BiRuO3 [Pm-3m]
functional: PBEsol+DMFT
electronic heat capacity coefficient γ: 16.915 mJ/(mol K²)

amorphous Al70Mg24Hf6 oxide
functional: r2SCAN+rVV10
remark: a learned potential made the glass
vibrational entropy at 300 K: 1.72 k_B per atom
zero-point energy: 85.8 meV/atom